amorphous Hf59Bi14Ba6Te21 oxide by r²SCAN (remark: a learned potential made the glass) => static dielectric constant 16.761
PdGeTe4 (space group P2/m) by MS1 => calculated Eg 0.00 eV
NiSb2 (space group Pnnm) by r²SCAN => avg. Bader charge (Ni) -0.30 e, avg. Bader charge (Sb) 0.15 e
PdSe2 (space group R-3m) by r2SCAN+rVV10 => ħω_p 2.34 eV, vF,rms 3.49 ×10⁵ m/s, ρλ 35.0 ×10⁻¹⁶ Ω m², min. plasma freq. 2.32 eV, maximum plasma energy ħω_p 2.35 eV, resistivity × MFP along the best axis 34.2 ×10⁻¹⁶ Ω m²
In3AgAs2S2 (space group P-4m2) by r2SCAN+rVV10 => Ag root mean square displacement (1D RMSD) at 298 K 0.194 Å, In root mean square displacement (1D RMSD) at 298 K 0.116 Å, As root mean square displacement (1D RMSD) at 298 K 0.107 Å, S root mean square displacement (1D RMSD) at 298 K 0.127 Å
Tl2SnSe2O8 (space group R-3m) by TM => average volume per atom 15.8 Å3/atom
AcLa3Rb4Se8 (space group R-3m) by r2SCAN+rVV10 => average volume per atom 34.2 Å3/atom
Zn4Rh3Ni (104) surface (space group P4/mmm), without spin polarization by r²SCAN => workfunction 4.80 eV
rutile (TiO2), fluorine replacing oxygen (F_O) by DD-RSH-CAM (remark: further charges may be stable) => zero-phonon line for hole capture in charge state 0 3.14 eV, Franck–Condon shift for hole capture at charge 0 1.16 eV, mean energy of the phonons coupled to hole capture by a centre of charge 0 82 meV, Huang–Rhys factor S (lower bound, hole capture, q = 0) 14.2, peak photon energy emitted if hole capture by the 0 charge state is radiative 1.98 eV
Rh2LaGeSi (space group I4mm) by r²SCAN => elastic modulus c11 231 GPa, elastic modulus c12 103 GPa, elastic modulus c13 87.6 GPa, elastic modulus c33 155 GPa, elastic modulus c44 90.3 GPa, elastic modulus c66 109 GPa
Cs3Pr(PO4)2 (space group P-3m1) by r²SCAN => average volume per atom 18.7 Å3/atom
Zn5La2Ge3 (space group Ibam) by r²SCAN => wavelength at the reflectance minimum 480 nm, reflectivity at the bottom of the spectral dip 54 %